hybrid DFT (HSE06) gives SiGe5 [P63mc] (remark: doubtful) a conduction-band effective mass of 0.12 m₀.
r2SCAN-L predicts that ZnLaYAl [F-43m] has a DOS near EF (about ±0.2 eV) of 0.748 states/eV per atom and an average Fermi velocity of 3.134 10⁵ m/s.
r2SCAN+D3(BJ)-ATM predicts that BaCdCu [P-6m2] has a ρλ figure of merit for basal-plane transport of 13.67 10⁻¹⁶ Ω m² and a ρ × λ parallel to the c axis of 18.25 10⁻¹⁶ Ω m².
DFT (r2SCAN) predicts that RbSbBrF3 [P-1, #2] has an electron density-of-states effective mass of 1.0 m₀, a 300 K effective density of conduction-band states NC of 2.7e+19 per cm³, a splitting between the lowest and second-lowest conduction bands of 0.61 eV, an effective mass of holes of 5.2 m₀, a valence-band density-of-states effective mass of 9.5 m₀ and a valence band effective density of states Nv at 300 K of 7.4e+20 per cm³.